Computed values

Ba3SrPd4Ag2 (space group C2, #5); r2SCAN; mean distance from Sr to its 15 nearest neighbours: 3.555 Å; mean distance from Ba to its 15 nearest neighbours: 3.567 Å
Cd3N2 (cadmium nitride) (space group P-3m1, #164), in the Ca3N2 lattice; HSE06; lowest optical phonon at the zone centre (negative if imaginary): -151.7 cm⁻¹
KNa2 (space group P-3m1, #164); r2SCAN; formation energy: 0.03 eV/atom; vs experiment: KNa2 (C14 (MgZn2 type), P63/mmc): formation enthalpy -1.82 kJ/mol
FeCuZn4 (space group Cmmm, #65); r2SCAN; width of hyperbolic range: 0.00 eV; mean interband ε2 from 800 to 2500 nm: 19